tetragonal Zr₃Ti₂Ag [P4/mmm] / BLYP / density of states within about 0.2 eV of the Fermi energy: 1.245 states/eV per atom